Tl2AcNp3O12 in C2/m was studied in r²SCAN+U, where its O 2p orbital occupancy per atom equals 4.5 and its centre of gravity of the occupied O 2p states with respect to the top of the valence band equals -2.27 eV.
Within r²SCAN+rVV10, C16H14O2 in P21212 is found to have a C 2p orbital occupancy per atom of 2.8, a centre of gravity of the occupied C 2p states with respect to the top of the valence band of -4.38 eV, a H 1s orbital occupancy per atom of 0.7, a centre of gravity of the occupied H 1s states with respect to the top of the valence band of -5.18 eV, an O 2p orbital occupancy per atom of 4.6 and a centre of gravity of the occupied O 2p states with respect to the top of the valence band of -2.94 eV.
NiPt9Cu2 in P4/mmm, tetragonal was studied in DFT (r2SCAN), where its Ni 3d orbital occupancy per atom equals 8.7, its mean energy of the filled nickel 3d states measured from the Fermi level equals -2.02 eV, its Pt 5d orbital occupancy per atom equals 9.0, its mean energy of the filled platinum 5d states measured from the Fermi level equals -3.50 eV, its Cu 3d orbital occupancy per atom equals 9.7 and its mean energy of the filled copper 3d states measured from the Fermi level equals -2.28 eV.
Na3NpO4(OH)2·6H2O in C2/c, monoclinic was studied in r²SCAN+rVV10, where its H 1s orbital occupancy per atom equals 0.3 and its centre of gravity of the occupied H 1s states with respect to the top of the valence band equals -6.42 eV.